Computed values

* SrSnGe (P-6m2): PET-OMat-S (machine-learned potential) lowest optical phonon frequency at Γ (imaginary shown as negative) -38.96 cm-1
* hexagonal NbYC2 (P63/mmc): r2SCAN density 6.34 g/cm^3, cohesive energy 6.94 eV per atom, DOS at the Fermi level 0.31 per eV per atom